Calculated properties

With r2SCAN+rVV10, we obtain for ThPo2Br2 (C2/m) (at 300 K) a median v_g (heat carriers, highest-κ direction) of 1.0 km/s and a median lifetime of heat-carrying phonons along the direction of highest thermal conductivity of 11 ps.

With r²SCAN, we obtain for CoB (cobalt monoboride) (Pnma) (T = 300 K) a median v_g (heat carriers, highest-κ direction) of 3.2 km/s and a median lifetime of heat-carrying phonons along the direction of highest thermal conductivity of 12 ps.

With r²SCAN, we obtain for La₂O₂(O₂) (C2/m) (T = 300 K) a median group velocity of heat-carrying phonons of 2.7 km/s.

With r2SCAN+rVV10, we obtain for BaGa2Te2S2 (Cccm) (at 300 K) a median v_g of heat-carrying phonons along the direction of lowest κ of 1.2 km/s and a median τ_ph (heat carriers, lowest-κ direction) of 11 ps.

Calculations on AcBrClF (R3m) (at 300 K) with r2SCAN+rVV10 yield a median v_g of heat-carrying phonons along the direction of lowest κ of 0.91 km/s and a median τ_ph (heat carriers, lowest-κ direction) of 24 ps.

Calculations on Mg₇FeSi₄O₁₆ (P1̄) (T = 600 K) with r2SCAN+U yield a median v_g (heat carriers, highest-κ direction) of 3.2 km/s and a median lifetime of heat-carrying phonons along the direction of highest thermal conductivity of 2.4 ps.

With r²SCAN, we obtain for Na₂SrMg(PO₄)₂ (C2/c) (T = 300 K) a median group velocity of heat-carrying phonons of 2.7 km/s.

With r²SCAN, we obtain for T′-praseodymium cuprate (T = 300 K) a median v_g (heat carriers, highest-κ direction) of 2.5 km/s and a median lifetime of heat-carrying phonons along the direction of highest thermal conductivity of 5.6 ps.

With r2SCAN+rVV10, we obtain for Gd2SnI2 (P-3m1) (at 600 K) a median v_g (heat carriers, highest-κ direction) of 1.2 km/s and a median lifetime of heat-carrying phonons along the direction of highest thermal conductivity of 11 ps.

With r2SCAN+rVV10, we obtain for AgIn₅Se₈ (P4̄2m) (T = 300 K) a median v_g (heat carriers, highest-κ direction) of 1.0 km/s and a median lifetime of heat-carrying phonons along the direction of highest thermal conductivity of 13 ps.

Calculations on NiPdS4 (C2/c) (at 300 K) with r2SCAN+rVV10 yield a median v_g (heat carriers, highest-κ direction) of 3.1 km/s and a median lifetime of heat-carrying phonons along the direction of highest thermal conductivity of 9.1 ps.

With r2SCAN+rVV10, we obtain for Pt₂IrO₆ (C2/m) (T = 600 K) a median v_g (heat carriers, highest-κ direction) of 3.7 km/s and a median lifetime of heat-carrying phonons along the direction of highest thermal conductivity of 16 ps.

Calculations on LaMg₂TaN₄ (Pmn2₁) (T = 600 K) with r²SCAN yield a median v_g of heat-carrying phonons along the direction of lowest κ of 1.9 km/s and a median τ_ph (heat carriers, lowest-κ direction) of 14 ps.

With r2SCAN+rVV10, we obtain for InSiTe₃ (P3̄1m) (T = 300 K) a median v_g of heat-carrying phonons along the direction of lowest κ of 1.2 km/s and a median τ_ph (heat carriers, lowest-κ direction) of 57 ps.

With r2SCAN+rVV10, we obtain for Ba₂BiInSe₅ (Cmc2₁) (T = 300 K) a median v_g of heat-carrying phonons along the direction of lowest κ of 1.2 km/s and a median τ_ph (heat carriers, lowest-κ direction) of 20 ps.

Calculations on CaSc₂S₄ (Pnma) (T = 300 K) with r²SCAN yield a median v_g (heat carriers, highest-κ direction) of 2.3 km/s and a median lifetime of heat-carrying phonons along the direction of highest thermal conductivity of 3.2 ps.

With r²SCAN, we obtain for SrCu2O3 (Cmmm) (at 300 K) a median v_g (heat carriers, highest-κ direction) of 2.8 km/s and a median lifetime of heat-carrying phonons along the direction of highest thermal conductivity of 4.9 ps.

Calculations on Ba₂MgBiAs (Cmc2₁) (T = 600 K) with r2SCAN+rVV10 yield a median v_g of heat-carrying phonons along the direction of lowest κ of 1.2 km/s and a median τ_ph (heat carriers, lowest-κ direction) of 13 ps.

With r²SCAN, we obtain for Sn₃W(PO₄)₆ (R3) (T = 300 K) a median group velocity of heat-carrying phonons of 2.4 km/s.

Calculations on BaSbO₂Cl (Cmcm) (T = 600 K) with r²SCAN yield a median v_g (heat carriers, highest-κ direction) of 2.4 km/s and a median lifetime of heat-carrying phonons along the direction of highest thermal conductivity of 3.7 ps.